crystal & symmetry & system & functional & remark & result \\
\hline
Sc$_5$TiAl$_3$ & P6$_3$/mcm, no. 193 & - & r2SCAN meta-GGA & - & magnetic moment per atom 0.00 μ_B/atom \\
Ba$_6$Au$_5$Ge & Cmmm, no. 65 & - & r2SCAN meta-GGA & - & reflectance trough wavelength 420 nm; reflectance at the dip minimum 25 % \\
LiAlB$_{14}$ & Imma, no. 74 & T = 600 K & r2SCAN meta-GGA & - & frequency below which phonons contribute 90% of κ$_L$ 663 cm⁻¹ \\
MgGa$_2$H$_2$F$_6$ & C2/m, no. 12 & - & r2SCAN+rVV10 & - & density ρ 3.82 g/cc; decomposition energy (negative if stable) 106 meV/atom; cohesive energy 3.98 eV/atom \\
C$_6$H$_4$Au$_2$Cl$_6$N$_2$S$_2$ & C2/c, no. 15 & - & HSE06 hybrid DFT & - & computed energy gap 2.44 eV \\
CsCdBr3 & P63/mmc & Cd vacancy & r2SCAN+rVV10 with HSE06 band edges & further charges may be stable & number of unpaired spins in charge state +2 0.00; number of unpaired spins in charge state -1 1; number of unpaired spins in charge state -2 0.00 \\
ScMgAu6 & C2/m & - & r2SCAN meta-GGA & - & occupation n_3d per Sc atom 1.9; normalized first moment of the occupied Sc 3d projected density of states about E$_F$ -2.91 eV; occupation n_5d per Au atom 9.7; normalized first moment of the occupied Au 5d projected density of states about E$_F$ -4.78 eV \\
Cd$_3$TeS$_2$ & Fdd2, no. 43 & cadmium vacancy (V$_{\mathrm{Cd}}$), 16b lattice site, (x, y, z) = (0.02, 0.08, 0.51), growth limit where this defect forms most easily & r2SCAN+rVV10 with HSE06 band edges & - & formation energy (charge -2, Fermi level at VBM) 3.59 eV \\
Bi$_2$GeS$_4$ & R-3m, no. 166 & sulfur vacancy (V$_{\mathrm{S}}$), on the 6c site with fractional coordinates (0, 0, 0.13) & DD-RSH-CAM & further charges may be stable; By its imaginary polar vibration the perfect crystal would distort at 0 K, and these numbers are for the undistorted form & E(2+/+) - E$_{VBM}$ 1.07 eV; E$_{CBM}$ - E(2+/+) 0.00 eV; E(+/0) - E$_{VBM}$ 1.07 eV; donor ionization energy (+/0) 0.00 eV \\
TaCrIr$_2$ & I4/mmm, no. 139 & - & r2SCAN meta-GGA & - & colour parameter L* 79; CIELAB a* 0.00; colour coordinate b* -1; C* (CIELAB color) 1 \\
Fr$_2$Ga$_3$ & I4/mmm, no. 139 & - & r2SCAN meta-GGA & - & volume per atom 34.3 Å^3/atom \\
Y$_3$Cu$_2$Ga & P2$_1$/m, no. 11 & spin polarization neglected & r2SCAN meta-GGA & - & volume per atom 22.2 Å^3/atom \\
W$_{0.75}$Mo$_{0.25}$Te$_2$/HfSe$_2$ van der Waals heterostructure & - & - & r2SCAN+rVV10 & unreliable, as it has next to no gap & E$_{bind}$ 15.58 meV/Å²; interlayer separation 3.668 angstrom; interface dipole Δ -0.135 eV \\
antifluorite K$_2$S & - & free holes & r2SCAN + spin-orbit coupling & The holes are so heavy that they may hop rather than move in bands, which the calculation assumes & S (600 K, doping 1e+18 cm⁻³) 940 μV/K; S (600 K, doping 1e+19 cm⁻³) 742 μV/K; S (600 K, doping 1e+20 cm⁻³) 543 μV/K; S (600 K, doping 1e+21 cm⁻³) 344 μV/K \\
EuInN & P4/nmm, no. 129 & - & r2SCAN meta-GGA & - & occupation n_5d per Eu atom 1.3; normalized first moment of the occupied Eu 5d projected density of states about E$_F$ -2.88 eV; occupation n_4f per Eu atom 6.7; normalized first moment of the occupied Eu 4f projected density of states about E$_F$ -0.34 eV; occupation n_5s per In atom 1.0; normalized first moment of the occupied In 5s projected density of states about E$_F$ -5.76 eV \\
Al2S3 & I41/amd & at 300 K & r2SCAN meta-GGA & - & percentage ratio of third-order to harmonic forces under classical thermal sampling 16; 4ph percentage of the scattering rate of heat-carrying modes 3; percentage contribution of tunneling to thermal conductivity 10 \\